Q: What does r2SCAN give for LaPdIn (P$\bar{6}$m2, hexagonal)?
A: The unit cell volume is 76.17 Å³, the number of atoms in the cell is 3 and the volume per atom is 25.39 Å³.

Q: What does LDA+U give for SrSiTaVO$_8$ (P3, trigonal)?
A: The unit cell volume (Z = 1) is 163.1 Å³ and the volume per atom is 13.59 Å³.

Task: estimate the r2SCAN+SOC result for K$_3$Sc$_2$AlSb$_3$H$_3$ (R3, rhombohedral).
Answer: unit cell volume (hexagonal axes) 1014 Å³, number of atoms in the cell 36 and volume per atom 28.17 Å³

Task: estimate the r2SCAN+rVV10 result for RbLiRhF6 (P312).
Answer: unit cell volume (Z = 1) 142.6 Å³

Task: estimate the PET-OMat-S (machine-learned potential) result for Mg4ZnS2SeTe2 (Cm).
Answer: unit cell volume (20 atoms) 543.3 Å³ and volume per atom 27.17 Å³

Q: What does rev-vdW-DF2 give for Na$_2$PtF$_6$ (P$\bar{3}$m1, trigonal)?
A: The unit cell volume (9 atoms) is 115.4 Å³.

Q: What does SOGGA give for Ir$_3$GaC (Pm$\bar{3}$m, cubic)?
A: The unit cell volume is 66.01 Å³, the number of formula units Z is 1 and the volume per atom is 13.20 Å³.

Q: What does MACE-MPA-0 (machine-learned potential) give for BaAg$_5$ (F$\bar{4}$3m, cubic)?
A: The unit cell volume (24 atoms) is 552.2 Å³.